Computed values

With r2SCAN+U+rVV10, we obtain for K3AgCu2Br8 (space group P-3m1) a largest spin moment within a sphere of 0.14 μB.